Calculated properties

Q: What does r2SCAN+rVV10 give for CdMg$_2$Te$_3$ in I$\bar{4}$m2?
A: The unit cell volume (12 atoms) is 405.5 Å³.

Task: estimate the r2SCAN+D3(BJ)-ATM result for BaMgBO3F in P-6.
Answer: unit cell volume 93.61 Å³ and number of formula units Z 1

Q: What does r2SCAN meta-GGA give for FeCr$_3$P$_4$ in Pm?
A: The unit cell volume (Z = 1) is 104.4 Å³.

Q: What does r2SCAN+rVV10 give for Sm$_2$NdK$_3$Se$_6$ in C2/m?
A: The unit cell volume (24 atoms) is 717.8 Å³.

Q: What does r2SCAN meta-GGA give for Pd$_3$SrSb in Imma?
A: The unit cell volume (Z = 4) is 454.0 Å³.

Q: What does HISS give for Ge$_4$MgSSe$_4$ in R3m (remark: doubtful: it relaxed to a cell whose proportions differ from the given one's by over 8%)?
A: The unit cell volume (hexagonal axes) is 685.5 Å³ and the number of formula units Z is 3.

Task: estimate the r2SCAN+rVV10 result for Pu$_2$CrRb$_3$Se$_6$ in C2/m.
Answer: unit cell volume 705.4 Å³ and number of formula units Z 2

Task: estimate the r2SCAN+D3(BJ) result for SnZnF$_6$ in P312.
Answer: unit cell volume 100.0 Å³ and number of atoms in the cell 8

Task: estimate the AM05 result for NaRhF6 in R-3, No. 148.
Answer: unit cell volume (hexagonal axes) 354.6 Å³ and number of formula units Z 3

Task: estimate the mBEEF result for tetragonal TiPbO$_3$ (remark: doubtful: it relaxed to a cell whose proportions differ from the given one's by over 8%).
Answer: unit cell volume (5 atoms) 69.98 Å³

Task: estimate the PBE+D3 result for B$_6$Sb in R$\bar{3}$m.
Answer: unit cell volume (hexagonal axes, Z = 6) 440.8 Å³

Q: What does r2SCAN+rVV10 give for Au$_3$K$_2$RbP$_2$ in R$\bar{3}$m?
A: The unit cell volume (hexagonal axes) is 633.6 Å³ and the number of atoms in the cell is 24.

Q: What does MACE-MPA-0 (machine-learned potential) give for CsAuCaTe2 in Cmme?
A: The unit cell volume (Z = 4) is 828.7 Å³ and the volume per atom is 41.44 Å³.

Q: What does DFT (PBEsol) give for SbGaAs$_2$ in Cm?
A: The unit cell volume (Z = 6) is 619.1 Å³.

Q: What does DFT-LDA give for CuPd$_2$Ta in I4/mmm?
A: The unit cell volume is 111.2 Å³, the number of atoms in the cell is 8 and the volume per atom is 13.90 Å³.

Q: What does r2SCAN+U give for VFe$_2$O$_4$ in Cmmm?
A: The unit cell volume (Z = 2) is 159.5 Å³ and the volume per atom is 11.39 Å³.

Q: What does r2SCAN+D3(BJ) give for C4H6O4 in P21/c?
A: The unit cell volume (Z = 2) is 255.4 Å³.

Task: estimate the PET-OMAD-S (machine-learned potential) result for In2GaAlN4 in P-42m.
Answer: unit cell volume 104.5 Å³ and number of formula units Z 1

Task: estimate the r2SCAN+D3(BJ) result for C$_{16}$H$_{48}$Ge$_4$In$_2$P$_2$ in P$\bar{1}$.
Answer: unit cell volume (72 atoms) 731.6 Å³

Q: What does r2SCAN meta-GGA give for Ta7C in C2/m?
A: The unit cell volume is 531.5 Å³, the number of formula units Z is 4 and the volume per atom is 16.61 Å³.

Q: What does SCAN give for Ga$_2$In$_2$Ca in P$\bar{3}$m1?
A: The unit cell volume is 124.3 Å³ and the number of atoms in the cell is 5.

Q: What does r2SCAN meta-GGA give for TcRb$_2$OF$_4$ in Immm?
A: The unit cell volume is 627.2 Å³ and the number of atoms in the cell is 32.

Q: What does AM05 give for InWHf$_2$ in P4/mmm?
A: The unit cell volume (4 atoms) is 78.17 Å³.

Q: What does MACE-MPA-0 (machine-learned potential) give for PtRu3Ni2Si3 in Amm2?
A: The unit cell volume is 227.6 Å³ and the number of formula units Z is 2.

Q: What does r2SCAN+rVV10 give for K3Sr16Sm5As2S22 in Immm?
A: The unit cell volume (96 atoms) is 2589 Å³ and the volume per atom is 26.97 Å³.

Task: estimate the r2SCAN meta-GGA result for BAl$_4$As$_4$Sb in I$\bar{4}$m2.
Answer: unit cell volume (Z = 2) 443.6 Å³

Task: estimate the r2SCAN meta-GGA result for V2NbFe in Fm-3m.
Answer: unit cell volume 213.4 Å³ and number of formula units Z 4

Q: What does r2SCANh give for NbGdO$_4$ in P2/c?
A: The unit cell volume is 150.4 Å³ and the number of atoms in the cell is 12.

Q: What does DFT (PBEsol) give for Hg$_2$AuAg$_3$O$_8$ in P$\bar{1}$?
A: The unit cell volume is 179.3 Å³, the number of formula units Z is 1 and the volume per atom is 12.81 Å³.

Task: estimate the DFT (PBEsol) result for Ca$_2$SrNSb in P4/mmm.
Answer: unit cell volume (5 atoms) 119.2 Å³ and volume per atom 23.84 Å³

Task: estimate the optPBE-vdW result for AlRhPt$_2$ in P4/mmm.
Answer: unit cell volume (Z = 1) 59.42 Å³

Task: estimate the HSE06 hybrid DFT result for NbTa$_4$CrC$_6$ in P2/m.
Answer: unit cell volume 129.7 Å³, number of atoms in the cell 12 and volume per atom 10.81 Å³